DFT results

When TiPoO₄ (space group P2/c) is calculated with r²SCANh, the cell volume V is 142.1 Å³ and the number of atoms in the cell is 12.
We ran r2SCAN on La2Ni4CuB4 (space group C2/m) and found that its volume of the unit cell is 282.7 Å³ and its number of atoms in the cell is 22.
When Zn₂In₂S₅ (space group R3m) is calculated with r²SCAN+rVV10, the unit cell volume (hexagonal axes) is 588.3 Å³, the number of formula units Z is 3 and the volume per atom is 21.79 Å³.
When Li (space group Im3̄m) is calculated with r2SCAN, the unit cell volume is 42.04 Å³ and the number of atoms in the cell is 2.
We ran HSE06 on Hf₆MnVN₂ (space group Amm2) and found that its volume of the conventional unit cell (Z = 2) is 339.4 Å³.
We ran r2SCAN on Ta₆WFe (space group I4/mmm) and found that its cell volume is 270.1 Å³, its number of atoms in the cell is 16 and its volume per atom is 16.88 Å³.
We ran r2SCAN on CuMn₂F₆ (space group C2) and found that its unit cell volume (Z = 6) is 658.8 Å³.
We ran PET-OMat-S (machine-learned potential) on Pb4SSe3 (space group R-3m) and found that its volume of the conventional unit cell (hexagonal axes, 24 atoms) is 702.1 Å³.
When RhPdZn2 (space group P4/mmm) is calculated with PET-OMAD-S (machine-learned potential), the unit cell volume (Z = 1) is 53.37 Å³.
We ran B3LYP on cubic CdIn₂S₄ and found that its volume of the conventional unit cell is 1357 Å³ and its number of formula units Z is 8.
We ran PBEsol on LaPtRhGe2 (space group P4/nmm) and found that its unit cell volume (Z = 2) is 186.0 Å³.
We ran r2SCAN on Y₅Ni₆ (space group Cmmm) and found that its cell volume is 424.8 Å³, its number of atoms in the cell is 22 and its volume per atom is 19.31 Å³.
We ran PBEsol on Zr₆CuAg (space group Pm3̄) and found that its unit-cell volume is 159.7 Å³ and its number of formula units Z is 1.
We ran HSE06 on LaHfPt₂Ge₂ (space group P3̄m1) and found that its conventional cell volume is 119.6 Å³ and its number of formula units Z is 1.
When ZrNb₂Al (space group P4/mmm) is calculated with r²SCAN+SOC, the unit-cell volume (4 atoms) is 74.63 Å³.
When Y₃Co₂Zn (space group P4/mmm) is calculated with LDA (remark: doubtful), the cell volume V (Z = 1) is 110.4 Å³.